When BaSiN2 (space group Cmce) is calculated with r2SCAN+rVV10, the volume of the conventional unit cell is 481.9 Å³, the number of atoms in the cell is 32 and the volume per atom is 15.06 Å³.

When BVCSn (space group R3m) is calculated with PBE+D3(BJ), the volume of the conventional unit cell (hexagonal axes) is 148.2 Å³ and the number of formula units Z is 3.

We ran GGA-PBEsol on CdMg7 (space group P-6m2) and found that its volume of the conventional unit cell is 175.2 Å³ and its number of formula units Z is 1.

We ran BEEF-vdW on MgHfCuZn (space group Imm2) and found that its volume of the conventional unit cell is 135.4 Å³ and its number of formula units Z is 2.

When Ca4Th3Sn2As8 (space group R-3m) is calculated with r2SCAN+rVV10, the volume of the conventional unit cell (hexagonal axes) is 1372 Å³ and the number of formula units Z is 3.

We ran r²SCAN on Rb3KF4 (space group Pm-3m) and found that its volume of the conventional unit cell is 172.7 Å³ and its number of formula units Z is 1.

We ran r²SCAN on HfNb7C2N6 (space group Pmm2) and found that its volume of the conventional unit cell (Z = 1) is 175.7 Å³ and its volume per atom is 10.98 Å³.

We ran PET-MAD-S 1.6 (machine-learned potential) on WMoC (space group P3m1) and found that its volume of the conventional unit cell is 37.43 Å³ and its number of formula units Z is 1.

We ran r2SCAN+rVV10 on LiBiO2 (space group P21/c) and found that its volume of the conventional unit cell (Z = 4) is 230.9 Å³.

When Rb2O3(ClO4) (space group Pmn21) is calculated with r²SCAN, the volume of the conventional unit cell (Z = 2) is 394.2 Å³ and the volume per atom is 19.71 Å³.

When SrAg3Ga (space group I4mm) is calculated with r²SCAN, the volume of the conventional unit cell is 226.8 Å³ and the number of formula units Z is 2.

When PtVO4 (space group I41md) is calculated with r2SCAN+U+rVV10, the volume of the conventional unit cell is 246.7 Å³ and the number of atoms in the cell is 24.

We ran r2SCAN+rVV10 on AgTaWO6 (space group R3) and found that its volume of the conventional unit cell (hexagonal axes, 27 atoms) is 344.0 Å³ and its volume per atom is 12.74 Å³.

We ran vdW-DF2 on PbMgF4 (space group Cmcm) and found that its volume of the conventional unit cell is 352.1 Å³ and its number of atoms in the cell is 24.

We ran r²SCAN on Pr2Ti2O5S2 (space group I4/mmm) and found that its volume of the conventional unit cell is 349.6 Å³ and its number of atoms in the cell is 22.

We ran r2SCAN+rVV10 on MgSn5N4 (space group P2/m) and found that its volume of the conventional unit cell is 160.4 Å³ and its number of formula units Z is 1.

We ran r2SCAN+U on Ba2NiIrO6 (space group P3m1) and found that its volume of the conventional unit cell (Z = 8) is 1083 Å³ and its volume per atom is 13.54 Å³.

We ran GGA-PBEsol on MgHfTiO5 (space group Cmc21) and found that its volume of the conventional unit cell is 390.2 Å³ and its number of atoms in the cell is 32.

When BaCdS2 (space group Pnma) is calculated with r2SCANh, the volume of the conventional unit cell is 436.6 Å³, the number of atoms in the cell is 16 and the volume per atom is 27.29 Å³.

When TaTi (space group Pm-3m) is calculated with EAM (force field), the volume of the conventional unit cell (2 atoms) is 35.69 Å³.

We ran SevenNet-0 (machine-learned potential) on Li8PbO6 (space group R-3) and found that its volume of the conventional unit cell (hexagonal axes, Z = 3) is 431.0 Å³.

When BaMgAu (space group P4/nmm) is calculated with r²SCAN, the volume of the conventional unit cell is 184.3 Å³ and the number of formula units Z is 2.

When VCuSe2 (space group P63mc) is calculated with PET-OMat-S (machine-learned potential), the volume of the conventional unit cell (Z = 2) is 141.5 Å³ and the volume per atom is 17.68 Å³.

We ran r²SCAN on SrZn4Pd (space group P-6m2) and found that its volume of the conventional unit cell is 109.8 Å³ and its number of atoms in the cell is 6.

When D03 Fe3Ga (space group Fm-3m) is calculated with GGA-PBE, the volume of the conventional unit cell is 190.9 Å³ and the number of formula units Z is 4.

We ran r2SCAN+rVV10 on Fr3Sb5O9 (space group P31m) and found that its volume of the conventional unit cell (17 atoms) is 436.2 Å³.

We ran GGA-PBEsol on Sr2CoAuP2 (space group P-6m2) and found that its volume of the conventional unit cell (6 atoms) is 126.3 Å³.

When Mg4IrPdIn2 (space group P-6m2) is calculated with r²SCAN, the volume of the conventional unit cell is 156.0 Å³ and the number of atoms in the cell is 8.

When Pd2GeIn (space group C222) is calculated with SevenNet-l3i5 (machine-learned potential), the volume of the conventional unit cell (8 atoms) is 140.7 Å³.

We ran PBE0 on KDy(CO3)2 (space group C2/c) and found that its volume of the conventional unit cell (Z = 4) is 526.4 Å³.

We ran r²SCAN on Ni5Sn7 (space group I4mm) and found that its volume of the conventional unit cell (24 atoms) is 435.1 Å³.

When HfTa2NbN4 (space group P-6m2) is calculated with PET-OMat-S (machine-learned potential), the volume of the conventional unit cell (Z = 1) is 87.86 Å³.